First-principles data

Calculations on molybdenum oxide tribromide (P21/c) with HSE yield a calculated band gap of 1.60 eV.

With HSE, we obtain for a random substitutional alloy of MoS0.5Te1.5 (P63/mmc) a calculated band gap of 1.25 eV.

Calculations on Ga3AlSbP2N (Pmm2) with HSE yield a calculated band gap of 0.00 eV.

Calculations on ScGaO3 (C2/c) with GW (G0W0 from r2SCAN) yield a calculated band gap of 5.92 eV.

With HSE, we obtain for Ba8MnNb7O28 (Cm) a calculated band gap of 3.57 eV.

With HSE, we obtain for Rb2NaHgF6 (I4/mmm) a calculated band gap of 1.32 eV.

With HSE, we obtain for Sr4Fe4O11 (Cmmm) a calculated band gap of 1.64 eV.

With r2SCANh, we obtain for Ge2Si (P42/ncm) a calculated band gap of 1.33 eV.

Calculations on K2CeNp2S6 (C2/m) with r2SCAN+rVV10 yield a calculated band gap of 0.22 eV.

With HSE, we obtain for YTeF (P4/nmm) a calculated band gap of 0.73 eV.

With vdW-DF3-opt2, we obtain for Ag3In5 (Pmmm) a calculated band gap of 0.00 eV.

Calculations on La2Ce2C2Br5 (C2/m) with HSE yield a calculated band gap of 0.00 eV.

Calculations on MgTi3N (Pm-3m) with GGA-PBEsol yield a calculated band gap of 0.00 eV.

With HSE, we obtain for Sc3Hf2TaN6 (C2/m) a calculated band gap of 0.00 eV.

With HSE, we obtain for MgMnI4 (R-3m) a calculated band gap of 3.28 eV.

With r2SCAN+rVV10, we obtain for CoRhSbAs3 (P-1) (without spin polarization) a calculated band gap of 0.21 eV.

In experiments on MgTe (phase not stated), the band gap is 3.49 eV. Calculations on MgTe (P63/mmc) with evGW0 yield a calculated band gap of 2.29 eV.

Calculations on In2Al2P3Sb (Pmm2) with r²SCAN yield a calculated band gap of 0.74 eV.

Calculations on Cd2HgZn2Se5 (R3m) with optB86b-vdW (remark: doubtful: the gap is so narrow that the bands may be crossed or inverted) yield a calculated band gap of 0.05 eV.

Calculations on HfNi2N (Cmcm) with r²SCAN yield a calculated band gap of 0.00 eV.

With r2SCAN+U, we obtain for Cr2TaO6 (P-31m) a calculated band gap of 0.00 eV.

In the lab, unstrained As2SeTe2 (amorphous) shows an optical gap of 0.89 eV (optical absorption edge). Calculations on As2SeTe2 (R-3m) (on the lattice of Sc2SeTe2) with OFR2 yield a calculated band gap of 0.44 eV.

With LDA, we obtain for Si4GeSn3 (R3m) a calculated band gap of 0.00 eV.

With r²SCAN, we obtain for Pd5Sn (C2/m) (biaxial ε_∥ = -3%, (010) plane) a calculated band gap of 0.00 eV.